Calculated properties

Task: estimate the r2SCAN result for HfS [I4₁md, no. 109] (-2% isotropic strain within the (001) plane).
Answer: lattice strain perpendicular to the (001) planes 1.514 %